a-As23Te16Se61 (at.%) was studied in r2SCAN+rVV10 (remark: a learned potential made the glass), where its phonon entropy S_ph (T = 300 K) equals 5.34 k_B per atom and its energy of zero-point motion equals 23.7 meV/atom.
La6Co2Pd (space group P-31m) (ordered, space group P-31m, 67% unlike pairs) was studied in PBEsol+DMFT, where its Sommerfeld coefficient γ equals 19.908 mJ/(mol K²).
YMnTeO6 (space group C2/c) was studied in r2SCAN+U, where its entropy of lattice vibrations at 50 K equals 8.1 J/(mol K), its entropy of lattice vibrations at 100 K equals 36.0 J/(mol K), its entropy of lattice vibrations at 200 K equals 100.8 J/(mol K), its entropy of lattice vibrations at 298 K equals 160.2 J/(mol K), its entropy of lattice vibrations at 600 K equals 292.5 J/(mol K) and its entropy of lattice vibrations at 1000 K equals 401.4 J/(mol K).
Ca2IrInN (space group P4/mmm) was studied in r²SCAN, where its energy above the ground-state hull equals 83 meV/atom, its cohesive energy E_c equals 4.35 eV/atom, its DOS(E_F) equals 0.52 per eV per atom, its bare Sommerfeld coefficient equals 6.05 mJ/(mol K²), its volumetric mass density equals 6.69 g/cm^3 and its E_form (SOC) equals -0.654 eV/atom.
Within PBEsol+DMFT, Nb6SeS (space group Pm-3) is found to have a Sommerfeld coefficient γ of 10.264 mJ/(mol K²).
Within r2SCAN+rVV10, Rb3Cu2Cl7 (space group Ccce) is found to have a C_v(50 K) of 131 J/(mol K), a C_v(100 K) of 220 J/(mol K), a C_v(200 K) of 272 J/(mol K), a C_v(298 K) of 287 J/(mol K), a C_v(600 K) of 296 J/(mol K) and a C_v(1000 K) of 298 J/(mol K).
CaMg2NBi (space group P4/mmm) was studied in GGA-PBEsol, where its coefficient of linear expansion at 300 K averaged over the three principal axes equals 14.83 ppm/°C, its mode-averaged Grüneisen parameter at T = 300 K equals 1.586, its heat capacity at constant pressure (300 K) equals 114.10 J/(mol K) and its entropy (298.15 K) equals 143.65 J/(mol K).
Fe51Ni34B15 metallic glass (at.%) was studied in r²SCAN (remark: a learned potential made the glass), where its phonon entropy S_ph (T = 300 K) equals 3.24 k_B per atom and its energy of zero-point motion equals 44.2 meV/atom.
Within r²SCAN, EuCuGa2 (space group Cmcm) is found to have an energy above the ground-state hull of 24 meV/atom, a cohesive energy E_c of 3.39 eV/atom, a DOS(E_F) of 0.47 per eV per atom, a bare Sommerfeld coefficient of 4.48 mJ/(mol K²) and a volumetric mass density of 7.50 g/cm^3.
Within r²SCAN, anti-NiAs-type RhB is found to have a frequency of the lowest Γ-point optical mode (negative values denote imaginary frequencies) of 211.5 cm^-1, a coefficient of linear expansion at 300 K averaged over the three principal axes of 7.633 ppm/°C, a mode-averaged Grüneisen parameter at T = 300 K of 2.041, a heat capacity at constant pressure (300 K) of 40.34 J/(mol K) and an entropy (298.15 K) of 39.86 J/(mol K).
Within r2SCAN+rVV10, Y8AuSb3Te4 (space group R-3m) is found to have an energy above the ground-state hull of 27 meV/atom, a cohesive energy E_c of 5.00 eV/atom, a DOS(E_F) of 0.41 per eV per atom, a bare Sommerfeld coefficient of 15.4 mJ/(mol K²), a volumetric mass density of 6.38 g/cm^3 and an E_form (SOC) of -1.446 eV/atom.
Within r2SCAN+rVV10, CrTiS4 (space group C2/m) is found to have an energy above the ground-state hull of 80 meV/atom, a cohesive energy E_c of 4.62 eV/atom, a DOS(E_F) of 0.43 per eV per atom, a bare Sommerfeld coefficient of 6.12 mJ/(mol K²) and a volumetric mass density of 3.46 g/cm^3.
Within r²SCAN, FeSbTe (space group Pmn2_1) is found to have an energy above the ground-state hull of 78 meV/atom, a cohesive energy E_c of 3.17 eV/atom, a DOS(E_F) of 0.13 per eV per atom, a bare Sommerfeld coefficient of 0.90 mJ/(mol K²), a volumetric mass density of 7.91 g/cm^3 and an E_form (SOC) of -0.006 eV/atom. In the lab, FeSbTe (arsenopyrite type, P21/c) shows a density of 7.97 g/cm³ (298 K, X-ray density).
Within r²SCAN, V2NiRh3 (space group Cmmm) is found to have an energy above the ground-state hull of 5 meV/atom, a cohesive energy E_c of 5.43 eV/atom, a DOS(E_F) of 0.73 per eV per atom, a bare Sommerfeld coefficient of 10.38 mJ/(mol K²) and a volumetric mass density of 10.01 g/cm^3.
Sr2ZnMnO2S2 (space group P3m1) was studied in r²SCAN, where its entropy of lattice vibrations at 50 K equals 23.2 J/(mol K), its entropy of lattice vibrations at 100 K equals 74.4 J/(mol K), its entropy of lattice vibrations at 200 K equals 164.8 J/(mol K), its entropy of lattice vibrations at 298 K equals 232.0 J/(mol K), its entropy of lattice vibrations at 600 K equals 362.4 J/(mol K) and its entropy of lattice vibrations at 1000 K equals 461.6 J/(mol K).
Ca2Zn6Si3 (space group P-62m) was studied in r²SCAN, where its energy above the ground-state hull equals 6 meV/atom, its cohesive energy E_c equals 2.78 eV/atom, its DOS(E_F) equals 0.19 per eV per atom, its bare Sommerfeld coefficient equals 5.0 mJ/(mol K²) and its volumetric mass density equals 4.68 g/cm^3.